{"compound": "AsPdS", "space_group": "Pmn21, No. 31", "method": "DFT (r2SCAN)", "volume-normalised absorption cross-section of a small spherical particle in water over 400–700 nm [μm²/μm³]": 14, "volume-normalised absorption cross-section of a small spherical particle in water over 700–1350 nm [μm²/μm³]": 8.1}
{"compound": "Sc2PdCu intermetallic", "space_group": "Fm-3m, No. 225", "method": "DFT (r2SCAN)", "intraband plasma frequency [eV]": 5.90, "square root of the mean-square Fermi velocity [×10⁵ m/s]": 5.89, "ρ·λ [×10⁻¹⁶ Ω m²]": 8.51}
{"compound": "Cu2MgO4", "space_group": "Cmcm", "method": "DFT (r2SCAN)", "occupation n_3d per Cu atom": 8.9, "mean energy of the filled copper 3d states measured from the valence band edge [eV]": -3.84, "occupation n_2p per O atom": 5.1, "mean energy of the filled oxygen 2p states measured from the valence band edge [eV]": -3.36}
{"compound": "HZO", "space_group": "Pc, No. 7", "system": "gallium substituting for hafnium neighboring tantalum substituting for hafnium, ordered mixed crystal", "method": "DFT (r2SCAN)", "remark": "some electrons of Ga_Hf–Ta_Hf(-5) may be the host's own; Ga_Hf–Ta_Hf(-5) may not be converged; the host may rearrange around Ga_Hf–Ta_Hf(-5); some electrons of Ta_Hf(-3) may be the host's own", "E_bind for Ga_Hf′′ + Ta_Hf′′′ -> (Ga_Hf–Ta_Hf)′′′′′ (energy cost of separating the pair) [eV]": -0.26}
{"compound": "IrAuZn intermetallic", "space_group": "P4/nmm, No. 129", "method": "DFT (r2SCAN)", "avg. Bader vol. (Ir) [Å3]": 16.1, "avg. Bader vol. (Au) [Å3]": 18.5, "avg. Bader vol. (Zn) [Å3]": 10.8}
{"compound": "Fm-3m Au(111) on P-62m NaO(10-10)", "method": "r2SCAN+rVV10", "remark": "this method failed a lab check: work of separation", "separation work [J/m^2]": 0.902}
{"compound": "Rh2Pd", "space_group": "P-3m1", "system": "(0001) surface, 13.2 Å film", "method": "TASK", "work function φ [eV]": 4.80}
{"compound": "Li2Mn3O8Te", "space_group": "C2/c, No. 15", "method": "r2SCAN+U", "computed minimum direct energy gap [eV]": 0.86, "computed Eg^SOC [eV]": 0.85}